First-principles data

Calculations on tetragonal AlIr2W [No. 123] with DFT (LDA) yield a conventional cell volume of 55.61 Å³ and a number of atoms in the cell of 4.
With hybrid DFT (HSE06), we obtain for In8AlGaP6Sb4 [C2] a cell volume of 1119 Å³, a number of formula units Z of 2 and a volume per atom of 27.97 Å³.
Calculations on monoclinic strontium molybdate(VI) (SrMoO4) [No. 14] with r²SCAN+U yield a unit cell volume of 642.2 Å³ and a number of atoms in the cell of 48.
With DFT-PBEsol, we obtain for cubic NbTi [No. 227] a volume of the conventional unit cell of 271.0 Å³ and a number of atoms in the cell of 16.
Calculations on cubic PdRuAl2 [No. 225] with hybrid DFT (HSE06) yield a unit cell volume (16 atoms) of 214.6 Å³ and a volume per atom of 13.41 Å³.
Calculations on rhombohedral gallium germanium telluride (GaGeTe) [No. 166] with r²SCAN+rVV10 yield a volume of the conventional unit cell (hexagonal axes) of 499.1 Å³ and a number of formula units Z of 6.
With DFT (r2SCAN), we obtain for orthorhombic Os8NbTa [No. 38] a unit cell volume of 296.6 Å³, a number of formula units Z of 2 and a volume per atom of 14.83 Å³.
Calculations on TaMn2 [P63/mmc] with DFT-PBEsol yield a unit cell volume (Z = 4) of 152.1 Å³.
Calculations on TeMoO6 [P4/mmm] with PET-OMAD-S (machine-learned potential) yield a conventional cell volume of 114.3 Å³, a number of formula units Z of 1 and a volume per atom of 14.29 Å³.
With DFT-PBEsol, we obtain for tetragonal RuTaHf2 [No. 123] a unit cell volume (Z = 1) of 71.81 Å³ and a volume per atom of 17.95 Å³.
Calculations on tetragonal PdHfSrLi [No. 129] with DFT (r2SCAN) yield a cell volume V of 195.2 Å³, a number of formula units Z of 2 and a volume per atom of 24.40 Å³.
Calculations on tetragonal BiRuSc2 [No. 123] with DFT (r2SCAN) yield a unit cell volume of 84.75 Å³ and a number of formula units Z of 1.
Calculations on orthorhombic ZrHfSi4 [No. 22] with DFT-PBE yield a cell volume of 393.9 Å³, a number of formula units Z of 4 and a volume per atom of 16.41 Å³.
Calculations on orthorhombic In4Ba5Te4S7 [No. 44] with r²SCAN+D4 yield a unit-cell volume (Z = 2) of 1276 Å³.
With hybrid DFT (HSE06), we obtain for tetragonal Al4Ga3As7 [No. 119] a cell volume V of 642.4 Å³, a number of formula units Z of 2 and a volume per atom of 22.94 Å³.
Calculations on orthorhombic Sc2SiSe [No. 63] with DFT (r2SCAN) yield a unit-cell volume (Z = 4) of 306.8 Å³ and a volume per atom of 19.18 Å³.
Calculations on rhombohedral Ga5In2P6Sb [No. 160] with DFT (r2SCAN) yield a cell volume (hexagonal axes) of 963.9 Å³, a number of atoms in the cell of 42 and a volume per atom of 22.95 Å³.
Calculations on tetragonal Sn2ZnLa3 [No. 123] with PET-MAD-S 1.6 (machine-learned potential) yield a conventional cell volume of 174.1 Å³ and a number of atoms in the cell of 6.
With AM05, we obtain for hexagonal platinum monogermanide (PtGe) [No. 194] a unit-cell volume (4 atoms) of 67.35 Å³ and a volume per atom of 16.84 Å³.
Calculations on orthorhombic W2NiO6 [No. 60] with r²SCAN+U yield a volume of the unit cell of 396.7 Å³ and a number of formula units Z of 4.
Calculations on trigonal Ru2MnO6 [No. 162] with r²SCAN+U yield a cell volume V (Z = 1) of 96.75 Å³ and a volume per atom of 10.75 Å³.
With DFT-PBEsol, we obtain for trigonal Ge2Y2Te5 [No. 164] a cell volume V (Z = 1) of 269.1 Å³.
With r²SCAN+rVV10, we obtain for C18H11ClN3O4Re [P-1] a unit-cell volume (76 atoms) of 848.9 Å³ and a volume per atom of 11.17 Å³.
With DFT (r2SCAN), we obtain for monoclinic GaBi2TlLi8O12 [No. 3] a conventional cell volume of 242.2 Å³ and a number of atoms in the cell of 24.
With DFT (r2SCAN), we obtain for VAs2 [C2/m] a conventional cell volume of 192.2 Å³ and a number of atoms in the cell of 12.
Calculations on triclinic Fe3Cr2SbP6O24 [No. 1] with r²SCAN+U yield a volume of the conventional unit cell of 445.7 Å³ and a number of atoms in the cell of 36.
With hybrid DFT (HSE06), we obtain for orthorhombic MgPbSeTe [No. 31] a unit cell volume (8 atoms) of 247.8 Å³.
With DFT (LDA), we obtain for hexagonal hafnium monosulfide (HfS) [No. 194] a volume of the conventional unit cell of 64.60 Å³, a number of atoms in the cell of 4 and a volume per atom of 16.15 Å³.
Calculations on hexagonal ZrSr2Se4 [No. 194] with DFT (r2SCAN) yield a unit cell volume of 434.0 Å³, a number of formula units Z of 2 and a volume per atom of 31.00 Å³.
With rVV10, we obtain for tetragonal NbTaSe [No. 99] a cell volume (6 atoms) of 118.6 Å³ and a volume per atom of 19.77 Å³.
Calculations on Al2CS [I-42d] with DFT (r2SCAN) yield a unit-cell volume of 242.9 Å³ and a number of atoms in the cell of 16.
With r²SCAN+D3(BJ), we obtain for monoclinic Hf3S3Se2Te [No. 8] a volume of the unit cell (Z = 2) of 450.6 Å³.